Computed values

compound, space group, method, result
MgV2O5, Cmcm, PET-OMat-S (machine-learned potential), cell volume 424.5 Å³; number of atoms in the cell 32
tetragonal Ca4MnO5, I4/m, r2SCAN+U, unit cell volume 263.8 Å³; number of formula units Z 2
rhombohedral Ba4ScRe2O12, R-3m, r²SCAN, cell volume V (hexagonal axes) 797.4 Å³; number of atoms in the cell 57
Al2NP, R3m, PBE+D3(BJ), unit cell volume (hexagonal axes) 178.2 Å³; number of formula units Z 3